Simulation summary

According to r2SCAN+rVV10, the (10-2) surface of TlCd5O(OH)6F5 (P1) has a surface energy of 0.75 J/m².

At the r2SCAN+rVV10 level, the (0001) facet of Rb3Se2S (P-62m) (remark: may be polar) shows a surface energy of 0.36 J/m².

At the r²SCAN level, the (101) facet of CaNbO3 (calcium niobium oxide) (Pnma) shows a surface energy of 1.35 J/m².

According to r²SCAN, the (001) facet of ZrSb2 (zirconium antimonide) (Pnma) has a surface energy of 0.90 J/m².

At the r²SCAN level, the (100) facet of Ti4CN3 (Pm-3m) shows a surface energy of 1.52 J/m².

At the r²SCAN level, the (100) facet of Hf6InSb (hafnium indium antimonide) (Pm-3) shows a surface energy of 1.70 J/m².

At the r²SCAN level, the (10-10) surface of Au2Cd3 (P-3m1) shows a surface energy of 0.78 J/m².

At the r2SCAN+rVV10 level, the (121) surface of Cu2BeSnTe4 (I-4) (remark: may be polar) shows a surface energy of 0.58 J/m².

According to r²SCAN, the (111) facet of Sc6In2O (scandium indium oxide) (Fm-3m) has a surface energy of 1.10 J/m².

At the r2SCAN+rVV10 level, the (01-12) facet of SbAsSe3 (P3m1) shows a surface energy of 0.29 J/m².

At the r²SCAN level, the (110) surface of TaNb (Pm-3m) shows a surface energy of 2.37 J/m².

According to r²SCAN, the (010) facet of ordered MgTe0.25Se0.75 (Pmn2_1) has a surface energy of 0.44 J/m².

At the r²SCAN level, the (11-20) facet of Sc4Pd2CuGa intermetallic (R-3m) (outermost layer Sc4Pd2CuGa, subsurface Sc4Pd2CuGa) shows a surface energy of 1.32 J/m².

At the GGA-PBEsol level, the (001) surface of SrCoSi (P4/nmm) (no spin) shows a surface energy of 0.35 J/m².

At the r²SCAN level, the (0001) facet of palmierite-type Pb3V2O8 (remark: perhaps lowered by a distortion) shows a surface energy of 0.32 J/m².

At the r²SCAN level, the (110) facet of NaS2 (sodium sulfide) (I-42d) (outermost layer S, subsurface 2 S) shows a surface energy of 0.32 J/m².